| crystal | symmetry | method | magnetic moment at the cerium sites with the 4f moments of samarium omitted [μB] |
|---|---|---|---|
| SmCeO2Cl2 | No. 99 | r²SCAN+U | 0.94 |